At the PBE+D4 level, Mg<sub>3</sub>ZnO<sub>4</sub> [P-6m2] shows a volume of the conventional unit cell of 90.51 Å³, a number of atoms in the cell of 8 and a volume per atom of 11.31 Å³.
According to r2SCAN, A-type neodymium(III) oxide has a volume of the conventional unit cell (5 atoms) of 77.45 Å³.
According to PET-OMat-S (machine-learned potential), PbCdSSe [P6<sub>3</sub>mc] has a volume of the conventional unit cell of 238.7 Å³, a number of atoms in the cell of 8 and a volume per atom of 29.83 Å³.
At the r2SCAN level, Y<sub>3</sub>TaN<sub>4</sub> [Cmmm] shows a volume of the conventional unit cell of 211.7 Å³ and a number of atoms in the cell of 16.
At the PBEsol level, La<sub>4</sub>Sc [R-3m] shows a volume of the conventional unit cell (hexagonal axes) of 474.0 Å³ and a number of formula units Z of 3.
At the r2SCAN level, Ti<sub>3</sub>MoCu<sub>3</sub> [R3m] shows a volume of the conventional unit cell (hexagonal axes) of 308.8 Å³, a number of atoms in the cell of 21 and a volume per atom of 14.70 Å³.
According to MS-PBEl, Rb<sub>2</sub>Li<sub>2</sub>SeTe [P4mm] has a volume of the conventional unit cell (6 atoms) of 184.9 Å³.
According to PBEsol, Cs<sub>4</sub>Sn<sub>3</sub>S<sub>3</sub> [Fmm2] has a volume of the conventional unit cell of 1571 Å³, a number of atoms in the cell of 40 and a volume per atom of 39.28 Å³.
At the PBEsol level, TlGa3AlAs5 [R3m] shows a volume of the conventional unit cell (hexagonal axes, 30 atoms) of 725.0 Å³ and a volume per atom of 24.17 Å³.
According to rev-vdW-DF2, MgGaBi<sub>3</sub>Te [P-3m1] has a volume of the conventional unit cell of 398.4 Å³ and a number of atoms in the cell of 12.
According to r²SCAN+rVV10, Cs<sub>2</sub>PtBr<sub>2</sub>Cl<sub>2</sub> [Pmm2] has a volume of the conventional unit cell of 264.9 Å³ and a number of atoms in the cell of 7.
At the LDA level, MgO (magnesium oxide) [Fm-3m] shows a volume of the conventional unit cell of 72.20 Å³, a number of formula units Z of 4 and a volume per atom of 9.025 Å³.
According to r²SCAN+rVV10, HgPdSe<sub>2</sub> [C2/m] has a volume of the conventional unit cell of 185.5 Å³, a number of atoms in the cell of 8 and a volume per atom of 23.19 Å³.
At the r2SCAN level, BaScAuSe<sub>3</sub> [P2<sub>1</sub>/m] shows a volume of the conventional unit cell of 310.3 Å³ and a number of atoms in the cell of 12.
At the r2SCAN level, CuAuZn<sub>4</sub> [C2/m] shows a volume of the conventional unit cell (Z = 2) of 168.5 Å³ and a volume per atom of 14.04 Å³.
According to r2SCAN, Mg3RuO6 [R-3] has a volume of the conventional unit cell (hexagonal axes, Z = 6) of 640.8 Å³.
According to r2SCAN, L12 NbRh<sub>3</sub> has a volume of the conventional unit cell (Z = 1) of 57.84 Å³.
At the PBE level, MgZr<sub>2</sub>O<sub>5</sub> [Cmcm] shows a volume of the conventional unit cell (32 atoms) of 439.9 Å³.
According to r2SCAN, Ca<sub>2</sub>MgS<sub>3</sub> [P-3m1] has a volume of the conventional unit cell of 127.1 Å³ and a number of formula units Z of 1.
According to r2SCAN, anti-rutile dititanium nitride has a volume of the conventional unit cell of 73.99 Å³, a number of formula units Z of 2 and a volume per atom of 12.33 Å³.
At the r2SCAN level, NaSi2N3 [P31] shows a volume of the conventional unit cell of 188.1 Å³ and a number of atoms in the cell of 18.
At the r2SCAN level, Mn<sub>6</sub>Rh<sub>5</sub>Pt [Immm] shows a volume of the conventional unit cell (24 atoms) of 340.1 Å³.
According to OFR2, Na2YSbO4 [P2/m] has a volume of the conventional unit cell of 110.2 Å³ and a number of atoms in the cell of 8.
At the r2SCAN level, HfZrAsP [R3m] shows a volume of the conventional unit cell (hexagonal axes) of 229.4 Å³, a number of atoms in the cell of 12 and a volume per atom of 19.12 Å³.